compound, symmetry, system, theory, remark, result
BaCe(CO₃)₂F, No. 166, -, HSE06, -, computed Eg 4.57 eV
Sr₂PtTiO₆, No. 87, -, r2SCAN+SOC, "The undoped crystal's own electrons and holes change the coefficient by 10 μV/K or more up to 10¹⁸ per cm³ at 900 K, and the second set's often at heavier doping and lower temperature too. Those values hang on the gap, and on giving electrons and holes the same relaxation time. r2SCAN usually makes a gap too narrow. HSE06 gives these bands a gap of 2.48 eV", "Sa (undoped, 600 K) -953 μV/K; Sa (undoped, 900 K) -650 μV/K; undoped thermopower at 900 K with ∇T along c -348 μV/K"
D022 vanadium trialuminide, -, -, PBE+D3, -, volume 14.2 Å^3/atom
HgNiF6, R-3, -, r2SCAN+U, -, volume 12.6 Å^3/atom
aluminum chloride(110), No. 12, -, r2SCAN+rVV10, -, surface energy σ 0.27 J m-2
Ag5Ga4, I4/mmm, -, r²SCAN, -, average volume of silver atoms by Bader partitioning 17.7 Å^3; average volume of gallium atoms by Bader partitioning 16.9 Å^3
BaCaAs₂O₇, No. 2, CB electrons, HSE06+SOC, -, "S (600 K, doping 1e+18 cm⁻³) -490 μV/K; S (600 K, doping 1e+19 cm⁻³) -294 μV/K; S (600 K, doping 1e+20 cm⁻³) -122 μV/K"
Co₄ZrTaSi₄, No. 65, -, PET-OMat-S (machine-learned potential), -, Voigt–Reuss–Hill shear modulus 92.20 GPa; aggregate Young's modulus Y (VRH) 237.8 GPa; ω_max(Γ) of the simulation cell 513.1 cm^-1; mixing energy relative to Co₂ZrSi₂ and Co₂TaSi₂ in the I4/mmm structure 0.989 meV atom⁻¹; Poisson's ratio (Hill) 0.290; longitudinal wave velocity of the polycrystalline aggregate 6.304 km s⁻¹
Rb₃CmF₈, No. 139, -, r²SCAN, -, Nv at 300 K 7.2e+20 cm^-3; separation of the two highest valence bands in the VBM spin channel 0.00 eV; energy spacing ΔE between the α- and β-spin valence-band tops 0.36 eV
Pm-3m RuAl(100) on Pmc21 AlGaN2(010) [wurtzite (10-10)], -, -, r2SCAN+rVV10 with HSE06 band edges, this method failed a lab check: a barrier's change between two metals on one substrate, Schottky barrier to the conduction band 2.24 eV; Schottky barrier to the valence band 2.15 eV
Zr₂FeIr, No. 123, -, r²SCAN, -, avg. Im ε_inter for λ from 800 to 2500 nm 36
CaTh(AsO₄)₂, No. 82, -, r²SCAN, -, magnetization M 0.00 μB/atom
Ti₂V₃Mo₄, No. 164, -, r²SCAN, -, partial DOS of Ti 3d states at EF per eV and Ti atom 1.01; partial DOS of V 3d states at EF per eV and V atom 1.03; partial DOS of Mo 4d states at EF per eV and Mo atom 0.69
NaMgAs, No. 129, -, r²SCAN, -, "root mean square atomic displacement (Na, ∥ c, 298 K) 0.131 Å; square root of the mean-square displacement (MSD) of Na along an axis normal to c at 298 K 0.196 Å; root mean square atomic displacement (Mg, ∥ c, 298 K) 0.119 Å; square root of the mean-square displacement (MSD) of Mg along an axis normal to c at 298 K 0.096 Å; root mean square atomic displacement (As, ∥ c, 298 K) 0.100 Å; square root of the mean-square displacement (MSD) of As along an axis normal to c at 298 K 0.098 Å"
Ag₅InF₈(001), No. 12, "outermost layer half a plane of Ag, subsurface F, from the bulk band edges", r²SCAN, -, CBM depth below vacuum 5.56 eV
GdRu2B2, Fddd, -, r²SCAN, -, "rms displacement u_rms of Gd along [100] at T = 298 K 0.096 Å; √⟨u_b²⟩ of Gd at 298 K 0.072 Å; root mean square atomic displacement (Gd, ∥ c, 298 K) 0.094 Å; rms displacement u_rms of Ru along [100] at T = 298 K 0.071 Å; √⟨u_b²⟩ of Ru at 298 K 0.074 Å; root mean square atomic displacement (Ru, ∥ c, 298 K) 0.067 Å"